First-principles data

Ca₂CdSbP [Cmc2₁, no. 36] / r2SCAN+rVV10 / electric field gradient (EFG) Vzz at cadmium nuclei 7.65 ×10²¹ V/m² / EFG asymmetry parameter η at the Cd site 0.09 / electric field gradient (EFG) Vzz at antimony nuclei -15.6 ×10²¹ V/m² / EFG asymmetry parameter η at the Sb site 0.47 / magnitude of CQ(Sb) 205 MHz / position of the highest-frequency peak in the antimony NQR spectrum 59.0 MHz
La₆AgTe₅ [C2/m, no. 12] / r2SCAN+rVV10 / electric field gradient (EFG) Vzz at silver nuclei -1.63 ×10²¹ V/m² / EFG asymmetry parameter η at the Ag site 0.89
Yb₅Ni₄Sn₁₀ [P4/mbm, no. 127] / r2SCAN / electric field gradient (EFG) Vzz at nickel nuclei -2.89 ×10²¹ V/m² / EFG asymmetry parameter η at the Ni site 0.25 / magnitude of CQ(Ni) 11.3 MHz / position of the highest-frequency peak in the nickel NQR spectrum 5.73 MHz
Ti₅CuZn₄ [Pmma, no. 51] / r2SCAN / electric field gradient (EFG) Vzz at copper nuclei 1.35 ×10²¹ V/m² / EFG asymmetry parameter η at the Cu site 0.31 / magnitude of CQ(Cu) 7.17 MHz / position of the highest-frequency peak in the copper NQR spectrum 3.64 MHz
parkerite (Ni₃Bi₂S₂) / r2SCAN / electric field gradient (EFG) Vzz at sulfur nuclei -1.96 ×10²¹ V/m² / EFG asymmetry parameter η at the S site 0.59 / magnitude of CQ(S) 3.29 MHz / position of the highest-frequency peak in the sulfur NQR spectrum 1.74 MHz
Sc₄As₃Te [P6₃/mmc, no. 194] / r2SCAN / electric field gradient (EFG) Vzz at tellurium nuclei 3.31 ×10²¹ V/m² / EFG asymmetry parameter η at the Te site 0.00
K₂N₂Se [C2/c, no. 15] / r2SCAN+rVV10 / electric field gradient (EFG) Vzz at potassium nuclei -1.07 ×10²¹ V/m² / EFG asymmetry parameter η at the K site 0.26 / magnitude of CQ(K) 1.57 MHz / position of the highest-frequency peak in the potassium NQR spectrum 0.792 MHz / electric field gradient (EFG) Vzz at nitrogen nuclei -10.4 ×10²¹ V/m² / EFG asymmetry parameter η at the N site 0.00
CsCaI₂Cl [P4/mmm, no. 123] / r2SCAN+rVV10 / electric field gradient (EFG) Vzz at chlorine nuclei 3.94 ×10²¹ V/m² / EFG asymmetry parameter η at the Cl site 0.00 / magnitude of CQ(Cl) 7.78 MHz / position of the highest-frequency peak in the chlorine NQR spectrum 3.89 MHz
Ga₂NpF₆ [P-3m1, no. 164] / r2SCAN+rVV10 / electric field gradient (EFG) Vzz at gallium nuclei -7.08 ×10²¹ V/m² / EFG asymmetry parameter η at the Ga site 0.00 / magnitude of CQ(Ga) 29.3 MHz / position of the highest-frequency peak in the gallium NQR spectrum 14.6 MHz / electric field gradient (EFG) Vzz at fluorine nuclei 7.83 ×10²¹ V/m² / EFG asymmetry parameter η at the F site 0.01
Ca₂AgF₆ [P-1, no. 2] / r2SCAN / electric field gradient (EFG) Vzz at silver nuclei -18.3 ×10²¹ V/m² / EFG asymmetry parameter η at the Ag site 0.37 / electric field gradient (EFG) Vzz at calcium nuclei 1.22 ×10²¹ V/m² / EFG asymmetry parameter η at the Ca site 0.74 / magnitude of CQ(Ca) 1.21 MHz / position of the highest-frequency peak in the calcium NQR spectrum 0.243 MHz
KSc(C₂O₄)₂·2H₂O [P6₂22, no. 180] / r2SCAN+rVV10 / electric field gradient (EFG) Vzz at potassium nuclei -0.39 ×10²¹ V/m² / EFG asymmetry parameter η at the K site 0.03 / magnitude of CQ(K) 0.572 MHz / position of the highest-frequency peak in the potassium NQR spectrum 0.286 MHz / electric field gradient (EFG) Vzz at scandium nuclei -2.99 ×10²¹ V/m² / EFG asymmetry parameter η at the Sc site 0.15
AgAl₅Po₈ [C2, no. 5] / r2SCAN+rVV10 / electric field gradient (EFG) Vzz at silver nuclei 1.26 ×10²¹ V/m² / EFG asymmetry parameter η at the Ag site 0.46
Ba₆PS₂At₃ [C2/m, no. 12] / r2SCAN+rVV10 / electric field gradient (EFG) Vzz at phosphorus nuclei 0.90 ×10²¹ V/m² / EFG asymmetry parameter η at the P site 0.00 / electric field gradient (EFG) Vzz at sulfur nuclei 0.68 ×10²¹ V/m² / EFG asymmetry parameter η at the S site 0.00 / magnitude of CQ(S) 1.14 MHz / position of the highest-frequency peak in the sulfur NQR spectrum 0.569 MHz
TlMn₂InCl₆ [C2/c, no. 15] / r2SCAN+U+rVV10 / electric field gradient (EFG) Vzz at indium nuclei -1.43 ×10²¹ V/m² / EFG asymmetry parameter η at the In site 0.54 / magnitude of CQ(In) 26.7 MHz / position of the highest-frequency peak in the indium NQR spectrum 4.35 MHz
Sr₃OS₂ [P-3m1, no. 164] / r2SCAN / electric field gradient (EFG) Vzz at oxygen nuclei -1.42 ×10²¹ V/m² / EFG asymmetry parameter η at the O site 0.00 / magnitude of CQ(O) 0.876 MHz / position of the highest-frequency peak in the oxygen NQR spectrum 0.263 MHz / electric field gradient (EFG) Vzz at sulfur nuclei 1.57 ×10²¹ V/m² / EFG asymmetry parameter η at the S site 0.00
NH₄SnBr₃ [P2₁, no. 4] / r2SCAN+rVV10 / electric field gradient (EFG) Vzz at nitrogen nuclei -0.20 ×10²¹ V/m² / EFG asymmetry parameter η at the N site 0.62 / magnitude of CQ(N) 0.100 MHz / position of the highest-frequency peak in the nitrogen NQR spectrum 0.090 MHz / electric field gradient (EFG) Vzz at tin nuclei -3.92 ×10²¹ V/m² / EFG asymmetry parameter η at the Sn site 0.39